Computed values

According to r²SCAN+rVV10, La3 Rb4 S8 Y1 [R3̄m] (at 300 K) has a single-grain lattice thermal conductivity κ_l (a axis, 100 nm grain) of 2.1 W/(m K), a single-grain lattice thermal conductivity κ_l (b axis, 100 nm grain) of 2.1 W/(m K) and an intragranular κ_lat along the c axis (grain size 100 nm) of 1.4 W/(m K).
At the r2SCAN level, KFe2S3 [Cmcm] (at 300 K) shows a single-grain lattice thermal conductivity κ_l (a axis, 100 nm grain) of 0.39 W/(m K), a single-grain lattice thermal conductivity κ_l (b axis, 100 nm grain) of 0.26 W/(m K) and an intragranular κ_lat along the c axis (grain size 100 nm) of 2.5 W/(m K).
At the r2SCAN level, Al2 S4 Zn1 [I4̄] (at 300 K) shows a single-grain lattice thermal conductivity κ_l (a axis, 100 nm grain) of 5.5 W/(m K), a single-grain lattice thermal conductivity κ_l (b axis, 100 nm grain) of 5.5 W/(m K) and an intragranular κ_lat along the c axis (grain size 100 nm) of 6.1 W/(m K).
According to r2SCAN, Mg2 O7 V2 [C2/c] (at 300 K) has a single-grain lattice thermal conductivity κ_l (a axis, 100 nm grain) of 2.5 W/(m K), a single-grain lattice thermal conductivity κ_l (b axis, 100 nm grain) of 2.4 W/(m K) and an intragranular κ_lat along the c axis (grain size 100 nm) of 3.3 W/(m K).
According to r²SCAN+U, Ge2 Mg1 Ni1 O6 [C2/c] (at 300 K) has a single-grain lattice thermal conductivity κ_l (a axis, 100 nm grain) of 4.4 W/(m K), a single-grain lattice thermal conductivity κ_l (b axis, 100 nm grain) of 3.6 W/(m K) and an intragranular κ_lat along the c axis (grain size 100 nm) of 6.4 W/(m K).
According to r²SCAN+U, GaVF6 [R-3] (at 300 K) has a single-grain lattice thermal conductivity κ_l (a axis, 100 nm grain) of 6.5 W/(m K), a single-grain lattice thermal conductivity κ_l (b axis, 100 nm grain) of 6.5 W/(m K) and an intragranular κ_lat along the c axis (grain size 100 nm) of 8.8 W/(m K).
According to r²SCAN+rVV10, C6H6NO8PrS [P-1] (at 300 K) has a single-grain lattice thermal conductivity κ_l (a axis, 100 nm grain) of 1.6 W/(m K), a single-grain lattice thermal conductivity κ_l (b axis, 100 nm grain) of 1.6 W/(m K) and an intragranular κ_lat along the c axis (grain size 100 nm) of 1.4 W/(m K).
At the r2SCAN level, Bi1 Mg1 O5 V1 [P2₁/c] (at 300 K) shows a single-grain lattice thermal conductivity κ_l (a axis, 100 nm grain) of 2.0 W/(m K), a single-grain lattice thermal conductivity κ_l (b axis, 100 nm grain) of 1.9 W/(m K) and an intragranular κ_lat along the c axis (grain size 100 nm) of 2.2 W/(m K).
At the r²SCAN+U level, ordered Ba₀.₅Sr₀.₅Fe₂O₄ [P3̄1m] (at 300 K) shows a single-grain lattice thermal conductivity κ_l (a axis, 100 nm grain) of 1.4 W/(m K), a single-grain lattice thermal conductivity κ_l (b axis, 100 nm grain) of 1.4 W/(m K) and an intragranular κ_lat along the c axis (grain size 100 nm) of 1.1 W/(m K).
At the r²SCAN+U+rVV10 level, Cl2 Mn3 O8 Sr4 [I4/mmm] (at 600 K) shows a single-grain lattice thermal conductivity κ_l (a axis, 100 nm grain) of 3.4 W/(m K), a single-grain lattice thermal conductivity κ_l (b axis, 100 nm grain) of 3.4 W/(m K) and an intragranular κ_lat along the c axis (grain size 100 nm) of 0.97 W/(m K).
At the r²SCAN+U level, calcite-type FeBO₃ [R3̄c] (at 600 K) shows a single-grain lattice thermal conductivity κ_l (a axis, 100 nm grain) of 6.8 W/(m K), a single-grain lattice thermal conductivity κ_l (b axis, 100 nm grain) of 6.8 W/(m K) and an intragranular κ_lat along the c axis (grain size 100 nm) of 5.7 W/(m K).
At the r2SCAN level, Zn2SiO4 [I-42d] (at 600 K) shows a single-grain lattice thermal conductivity κ_l (a axis, 100 nm grain) of 3.6 W/(m K), a single-grain lattice thermal conductivity κ_l (b axis, 100 nm grain) of 3.6 W/(m K) and an intragranular κ_lat along the c axis (grain size 100 nm) of 3.4 W/(m K).